Compound, Symmetry, Case, Functional, Remark, Result
Sr2NiCuSb2, P-6m2, -, PBEsol + SOC, -, intraband plasma frequency Ω_p 3.1 eV; RMS Fermi speed 0.46 ×10⁶ m/s; logarithmic average phonon frequency ω_log 13 meV; root-mean-square phonon energy ħω_2 weighted by electron–phonon coupling 15 meV; λ⟨ω²⟩ 46 meV²; median phonon energy weighted by α²F(ω)/ω 12 meV
hexagonal ZrRuP, -, "+1% (11-20) biaxial strain, out-of-plane dimension fixed", r2SCAN meta-GGA, -, mean distance to the closest neighbouring atom 2.555 Å; min. Ru–1NN distance 2.480 Å; longest Ru bond length in the first coordination shell 3.046 Å
ε-HfH2, I4/mmm, -, PBEsol + SOC, -, intraband plasma frequency Ω_p 3.5 eV; RMS Fermi speed 0.53 ×10⁶ m/s; logarithmic average phonon frequency ω_log 17 meV; root-mean-square phonon energy ħω_2 weighted by electron–phonon coupling 64 meV; λ⟨ω²⟩ 770 meV²; median phonon energy weighted by α²F(ω)/ω 13 meV
Cs2Ga2As2O7, Imm2, -, HSE06 hybrid DFT, -, calculated smallest direct gap 4.99 eV; calculated fundamental gap including spin–orbit effects 4.91 eV
intermetallic Sc3Ir2In3, #189, -, mBEEF, doubtful: it includes the strain energy of another functional's geometry, E_form -0.7 eV/atom
intermetallic Sr2PtZn, #160, -, MACE-MPA-0 (machine-learned potential), without LO-TO splitting, highest-frequency Γ mode without LO–TO splitting 178 cm^-1
intermetallic Sr3CaPd, #8, -, r2SCAN meta-GGA, "metallic, and in good metals electrons carry most of the heat", K/μ 1.90; longitudinal sound velocity v_L 2.98 km/s; shear sound velocity 1.66 km/s; average acoustic velocity 1.85 km/s; T_D 160 K; κ_min 0.30 W m-1 K-1
Na4CuAgAs2, C2/m, -, r2SCAN meta-GGA, -, first-order pressure coefficient of the electronic gap -13.8 meV/GPa; calculated dE_g/d ln V 0.45 eV; calculated direct-gap volume deformation potential a_V -0.05 eV; hydrostatic bulk modulus 32.9 GPa